{"formula": "ordered Hg0.25Zn0.75Te", "sg": "Pmn21, No. 31", "xc": "r²SCAN", "unit-cell volume [Å³]": 482.1, "number of atoms in the cell": 16}
{"formula": "Mo4WAl", "sg": "C2/m", "xc": "EAM (force field)", "unit-cell volume (12 atoms) [Å³]": 191.5}
{"formula": "Cu2HfO5", "sg": "P1, No. 1", "xc": "r²SCAN", "unit-cell volume (Z = 2) [Å³]": 174.2}
{"formula": "RbNaTe", "sg": "Pbca, No. 61", "xc": "r²SCAN", "unit-cell volume [Å³]": 868.8, "number of atoms in the cell": 24}
{"formula": "In3PAsSb", "sg": "Cm", "xc": "r2SCAN+SOC", "unit-cell volume (24 atoms) [Å³]": 712.4, "volume per atom [Å³]": 29.68}
{"formula": "TaFeRuAl", "sg": "F-43m", "xc": "r²SCAN", "unit-cell volume [Å³]": 218.6, "number of formula units Z": 4}
{"formula": "MnGaGe", "sg": "P4/nmm", "xc": "HSE12s", "remark": "doubtful", "unit-cell volume (Z = 2) [Å³]": 110.3}
{"formula": "Cu3Au4Al2", "sg": "C2/m, No. 12", "xc": "r²SCAN", "unit-cell volume (18 atoms) [Å³]": 265.9}
{"formula": "SbPbS2", "sg": "P63/mmc, No. 194", "xc": "GGA-PBEsol", "unit-cell volume [Å³]": 210.6, "number of atoms in the cell": 8, "volume per atom [Å³]": 26.33}
{"formula": "Ga6SbIO14F2", "sg": "P1, No. 1", "xc": "optB86b-vdW", "unit-cell volume [Å³]": 253.9, "number of atoms in the cell": 24, "volume per atom [Å³]": 10.58}
{"formula": "CoNi", "sg": "P-6m2", "xc": "GGA-PBEsol", "unit-cell volume (Z = 1) [Å³]": 20.78, "volume per atom [Å³]": 10.39}
{"formula": "ordered In0.5Al0.5P", "sg": "P3m1, No. 156", "xc": "PET-OMat-S+D3(BJ) (machine-learned potential)", "unit-cell volume [Å³]": 91.05, "number of atoms in the cell": 4}
{"formula": "Cs3Ca2F7", "sg": "I4/mmm, No. 139", "xc": "r2SCAN+rVV10", "unit-cell volume (24 atoms) [Å³]": 474.5}
{"formula": "ordered Sn0.5Ge0.5S", "sg": "P4/mmm, No. 123", "xc": "DFT-LDA", "unit-cell volume [Å³]": 83.45, "number of atoms in the cell": 4, "volume per atom [Å³]": 20.86}
{"formula": "In8Te3Se3S2", "sg": "P3m1, No. 156", "xc": "PET-OMat-S+D3(BJ) (machine-learned potential)", "unit-cell volume [Å³]": 492.8, "number of formula units Z": 1}
{"formula": "CaO", "xc": "GGA-PBEsol", "unit-cell volume [Å³]": 108.4, "number of formula units Z": 4}